Simulation summary

Within r2SCAN+rVV10, Cu2SnTe3 [Imm2, orthorhombic] is found to have an isochoric heat capacity C_V at T = 50 K of 67.2 J/(mol K), an isochoric heat capacity C_V at T = 100 K of 114.6 J/(mol K), an isochoric heat capacity C_V at T = 200 K of 139.2 J/(mol K), an isochoric heat capacity C_V at T = 298 K of 144.6 J/(mol K), an isochoric heat capacity C_V at T = 600 K of 148.2 J/(mol K) and an isochoric heat capacity C_V at T = 1000 K of 149.4 J/(mol K).
Within r2SCAN, Y4Ni3Pt [Pmm2, orthorhombic] is found to have a distance to the convex hull of 5 meV/atom, a cohesive energy of the solid of 5.13 eV atom⁻¹, a DOS at the Fermi level of 0.73 per eV per atom, an unrenormalized Sommerfeld coefficient γ_0 of 13.76 mJ/(mol K²), a ρ of 7.30 g/cm3 and a formation energy per atom including spin-orbit coupling of -0.610 eV atom⁻¹.
TaMo4Si3 [I4/mcm] was studied in r2SCAN, where its distance to the convex hull equals 57 meV/atom, its cohesive energy of the solid equals 5.97 eV atom⁻¹, its DOS at the Fermi level equals 0.59 per eV per atom, its unrenormalized Sommerfeld coefficient γ_0 equals 11.12 mJ/(mol K²), its ρ equals 9.26 g/cm3 and its formation energy per atom including spin-orbit coupling equals -0.409 eV atom⁻¹.
Within r2SCAN, Ba2Ga2Ge2As [C2/m] is found to have a distance to the convex hull of 109 meV/atom, a cohesive energy of the solid of 3.55 eV atom⁻¹, a DOS at the Fermi level of 0.34 per eV per atom, an unrenormalized Sommerfeld coefficient γ_0 of 5.60 mJ/(mol K²) and a ρ of 5.54 g/cm3.
Within r2SCAN, Bi6Ti3RuO18 [P1, triclinic] is found to have a distance to the convex hull of 6 meV/atom, a cohesive energy of the solid of 4.97 eV atom⁻¹, a DOS at the Fermi level of 0.16 per eV per atom, an unrenormalized Sommerfeld coefficient γ_0 of 10.6 mJ/(mol K²), a ρ of 8.17 g/cm3 and a formation energy per atom including spin-orbit coupling of -1.820 eV atom⁻¹.
Zr2Fe2Ga [C2/m, monoclinic] was studied in PBEsol+DMFT, where its Sommerfeld parameter γ equals 14.210 mJ/(mol K²).
PbSi7 [Cmm2, orthorhombic] was studied in PET-OMAD-S (machine-learned potential), where its lowest ω_opt(Γ) (< 0 if imaginary) equals 56.96 1/cm, its mean linear thermal expansivity at 300 K equals 1.141 ppm/°C, its mode-averaged Grüneisen parameter at T = 300 K equals 0.158, its heat capacity C_p at 300 K equals 168.24 J/(mol K) and its entropy at 298.15 K equals 208.32 J/(mol K).
Ru3Co5 [Pmm2] was studied in PBEsol+DMFT, where its Sommerfeld parameter γ equals 65.400 mJ/(mol K²).
Within r2SCAN, TiNiB3 [Cmcm, orthorhombic] is found to have a distance to the convex hull of 46 meV/atom, a cohesive energy of the solid of 6.30 eV atom⁻¹, a DOS at the Fermi level of 0.32 per eV per atom, an unrenormalized Sommerfeld coefficient γ_0 of 3.75 mJ/(mol K²) and a ρ of 5.55 g/cm3.
Within PBEsol+DMFT, V2Se [P4/nmm, tetragonal] (in the Ta2Se lattice) is found to have a Sommerfeld parameter γ of 6.015 mJ/(mol K²).
Sr2AuZn2 [C2/m] was studied in r2SCAN, where its distance to the convex hull equals 26 meV/atom, its cohesive energy of the solid equals 2.44 eV atom⁻¹, its DOS at the Fermi level equals 0.58 per eV per atom, its unrenormalized Sommerfeld coefficient γ_0 equals 6.85 mJ/(mol K²), its ρ equals 6.07 g/cm3 and its formation energy per atom including spin-orbit coupling equals -0.458 eV atom⁻¹.
Within PBEsol+DMFT, MnP-type PdSi [Pnma, orthorhombic] (under 3 GPa) is found to have a Sommerfeld parameter γ of 1.104 mJ/(mol K²).